Hf2N4TaZr [#156] was studied in GGA-PBEsol, where its unit cell volume (Z = 1) equals 89.77 Å³ and its volume per atom equals 11.22 Å³.